First-principles data

## Sn₄Ni₂Co (space group C2/m, monoclinic)
r2SCAN results
states at the Fermi level: 0.50 per eV per atom

## Cu₂PdSr (space group Pmmn, orthorhombic)
r2SCAN results
states at the Fermi level: 0.33 per eV per atom

## SnZnIr (space group P4/nmm, tetragonal)
r2SCAN results
states at the Fermi level: 0.27 per eV per atom

## Np₂PaCs₃S₆ (space group C2/m, monoclinic)
r2SCAN+rVV10 results
states at the Fermi level: 0.46 per eV per atom

## Co2Ni3As2 (space group Ibam)
r2SCAN results
states at the Fermi level: 0.54 per eV per atom

## VTeS (space group C2/m, monoclinic)
r2SCAN+rVV10 results
states at the Fermi level: 0.40 per eV per atom

## Sc6NiGa3 (space group P21/m)
r2SCAN results
states at the Fermi level: 0.68 per eV per atom

## Zn₅MoTi₆ (space group Cmmm, orthorhombic)
r2SCAN results
states at the Fermi level: 0.81 per eV per atom

## Ni₆HfSi₄ (space group P-6m2, hexagonal)
r2SCAN results
states at the Fermi level: 0.67 per eV per atom

## LaCu4Ag8 (space group I4/mmm)
r2SCAN results
states at the Fermi level: 0.34 per eV per atom

## FeMn₅Ti₆ (space group Immm, orthorhombic)
r2SCAN results
states at the Fermi level: 0.84 per eV per atom

## Sn₂TaTi₃C₂ (space group P3m1, trigonal)
r2SCAN results
states at the Fermi level: 0.46 per eV per atom